Computed values

Q: What does r2SCAN+D3(BJ) give for PtSnTiSe6 in P3m1, #156 (+3.6% biaxial strain in the (0001) plane, other dimensions held)?
A: The ΔE vs. the undeformed cell is 29.51 meV atom⁻¹ and the direction-averaged in-plane stress σ_ip (positive for tension) is 5.235 GPa.

Task: estimate the r²SCAN result for Rh5WMg4 in P4/mmm, #123.
Answer: V_zz(W) 9.05 ×10²¹ V/m² and W-site field-gradient asymmetry parameter 0.00

Task: estimate the r2SCAN with spin–orbit coupling result for CB electrons in orthorhombic TiY2O5.
Answer: thermoelectric power (TEP) at 300 K with doping of 1e+18 per cubic centimetre -660 μV K⁻¹, thermoelectric power (TEP) at 300 K with doping of 1e+19 per cubic centimetre -462 μV K⁻¹ and thermoelectric power (TEP) at 300 K with doping of 1e+20 per cubic centimetre -263 μV K⁻¹

Q: What does r²SCAN give for Pt6Pd2NiCa3 in R-3m, #166?
A: The D(E_F) is 0.52 per eV per atom.

Q: What does r²SCAN give for CoSc5 in C2/m, #12?
A: The volume is 22 Å³/atom.

Q: What does r2SCAN with HSE06 band edges give for Cl on O's site in hexagonal Li2O2 in P63/mmc?
A: The (+1/0) donor level above the valence band is 0.87 eV, the (+1/0) donor level below the conduction band is 3.57 eV, the (0/−1) acceptor level above the valence band is 2.25 eV and the (0/−1) acceptor level below the conduction band is 2.19 eV.

Q: What does r2SCAN with spin–orbit coupling give for holes in CdBeSe2 in I-42d?
A: The thermoelectric power (TEP) at 300 K with doping of 1e+18 per cubic centimetre is 481 μV K⁻¹, the thermoelectric power (TEP) at 300 K with doping of 1e+19 per cubic centimetre is 293 μV K⁻¹, the thermoelectric power (TEP) at 300 K with doping of 1e+20 per cubic centimetre is 143 μV K⁻¹ and the thermoelectric power (TEP) at 300 K with doping of 1e+21 per cubic centimetre is 51 μV K⁻¹.

Q: What does LDA give for CuNi4 in C2/m, #12?
A: The net magnetization is 0.4 μ_B/atom.

Q: What does r2SCAN with spin–orbit coupling give for holes in cinnabar-type mercuric selenide (remark: The undoped crystal's own electrons and holes change the coefficient by 10 μV/K or more up to 10¹⁸ per cm³ at 900 K, and the second set's often at heavier doping and lower temperature too. Those values hang on the gap, and on giving electrons and holes the same relaxation time. r2SCAN usually makes a gap too narrow. HSE06 gives these bands a gap of 1.40 eV)?
A: The thermoelectric power (TEP) at 600 K with doping of 1e+18 per cubic centimetre is 703 μV K⁻¹, the thermoelectric power (TEP) at 600 K with doping of 1e+19 per cubic centimetre is 505 μV K⁻¹, the thermoelectric power (TEP) at 600 K with doping of 1e+20 per cubic centimetre is 307 μV K⁻¹ and the thermoelectric power (TEP) at 600 K with doping of 1e+21 per cubic centimetre is 125 μV K⁻¹.

Q: What does r²SCAN give for NbMgSc in P4/nmm, #129?
A: The σ_abs/V for a small spherical nanoparticle in water at λ = 400–700 nm is 15 μm²/μm³ and the σ_abs/V for a small spherical nanoparticle in water at λ = 700–1350 nm is 4.4 μm²/μm³.

Task: estimate the HSE06 result for ordered GaSe0.5S0.5 in P2/m, #10 (+1% uniaxial strain along [010], other dimensions held).
Answer: calculated band gap E_g 2.2 eV

Q: What does r²SCAN give for CA6 in P6_3mc, #186 (at 600 K)?
A: The phonon thermal conductivity along the a axis is 3.0 W/m·K, the LTC along the b-axis is 3.0 W/m·K and the lattice thermal conductivity along the c axis is 2.1 W/m·K.

Q: What does r²SCAN give for Al2Rb2Si3O10 in Fdd2, #43 (at 300 K)?
A: The phonon frequency at 50% of cumulative κ_lat (grain size 100 nm) is 224 cm⁻¹ and the phonon frequency at 90% of cumulative κ_lat (grain size 100 nm) is 571 cm⁻¹.

Q: What does TM give for a neutral vacant tin site (Va_Sn) in SnPt5 in Cmmm, #65 (36-atom cell)?
A: The electronic DOS in a window of about ±0.4 eV centered on the Fermi energy is 0.846 states/eV per atom.

Q: What does r2SCAN+rVV10 give for OsWSc in Imma, #74?
A: The modulus of elasticity in shear is 80 GPa and the Young's modulus is 216 GPa.

Task: estimate the BEEF-vdW result for indium incorporated on the titanium sublattice (In_Ti) (site 1 of 2) in D024 Pt3Ti in P6_3/mmc, #194 (1 in 8) (remark: doubtful: the average over energy may be far from the value at the Fermi level itself, and can even change the other way).
Answer: electronic DOS in a window of about ±0.4 eV centered on the Fermi energy 0.528 states/eV per atom

Task: estimate the r2SCAN+D3(BJ) result for a two-dimensional crystal of ordered Sn0.75Ge0.25S0.25Se1.75 in Cm, #8 (1 layer).
Answer: cleavage energy E_cl 0.3 J/m^2

Q: What does r2SCAN+rVV10 give for GaSe2 in P-1, #2?
A: The bulk modulus K is 26 GPa.

Q: What does r²SCAN give for Au2Ag9La3 in Immm, #71?
A: The hyperbolic spectral bandwidth Δ(ħω) is 0.00 eV and the mean interband ε″ (800–2500 nm) is 40.

Task: estimate the r²SCAN result for FeCeH5 in Immm, #71.
Answer: reflectance at 450 nm 24 %, reflectance at 550 nm 25 %, reflectance at 633 nm 31 % and reflectance at 650 nm 31 %

Task: estimate the r²SCAN result for SnCu2La in Pmmn, #59.
Answer: lanthanum 5d occupation number per atom 2.3, normalized first moment of the occupied La 5d projected density of states about E_F -2.14 eV, lanthanum 4f occupation number per atom 0.2, normalized first moment of the occupied La 4f projected density of states about E_F -1.90 eV, copper 3d occupation number per atom 9.7 and normalized first moment of the occupied Cu 3d projected density of states about E_F -3.28 eV

Task: estimate the LDA result for a neutral vacant selenium site (Va_Se) (site 6 of 7) in ordered WReS0.5Se3.5 in P1, #1 (24-atom cell, from the pure elements) (remark: doubtful: it includes the strain energy of another functional's geometry).
Answer: formation energy 2.6 eV

Q: What does r2SCAN+rVV10 give for a neutral vacant selenium site (Va_Se) in cadmoselite (cadmium selenide) (Se-rich)?
A: The ΔE_f without atomic relaxation is 3.75 eV and the change in total magnetization is 0.0 μ_B.

Q: What does r2SCAN+rVV10 with HSE06 band edges give for lead incorporated on the bismuth sublattice (Pb_Bi) in GaBi3S6 in Cmc2_1, #36 (site 8b at 0.19 0.4 0.07, in the growth that favours it most)?
A: The formation energy E_f of the defect with charge +3 for a Fermi level at the top of the valence band is -1.33 eV, the formation energy E_f of the defect with charge +2 for a Fermi level at the top of the valence band is -0.63 eV, the formation energy E_f of the defect with charge +1 for a Fermi level at the top of the valence band is -0.26 eV, the formation energy E_f of the defect with charge 0 for a Fermi level at the top of the valence band is 1.33 eV and the formation energy E_f of the defect with charge -1 for a Fermi level at the top of the valence band is 1.51 eV.